Simulation summary

Q: What does r²SCAN+rVV10 give for CsTaB2O6 [Amm2]?
A: The net magnetic moment is 0.00 μB per atom.